At the r²SCAN level, intermetallic MgHf$_3$ in I4/mmm, #139 shows a closest Hf–Hf contact distance of 3.10 Å and a nearest-neighbour bond length d(Mg–Hf) of 3.10 Å.

At the r²SCAN level, Pt8Zn2As in P4/mmm shows a nearest-neighbour bond length d(Pt–As) of 2.54 Å, a closest Pt–Pt contact distance of 2.75 Å and a nearest-neighbour bond length d(Pt–Zn) of 2.76 Å.

At the r2SCAN+rVV10 level, ordered NbTe$_{1.5}$S$_{0.5}$ in P3m1, #156 shows a nearest-neighbour bond length d(Nb–S) of 2.50 Å and a nearest-neighbour bond length d(Nb–Te) of 2.79 Å.

At the r²SCAN level, intermetallic ZrTi$_2$Co$_9$ in R$\bar{3}$m, #166 shows a closest Co–Co contact distance of 2.33 Å, a nearest-neighbour bond length d(Ti–Co) of 2.71 Å and a nearest-neighbour bond length d(Zr–Co) of 2.75 Å.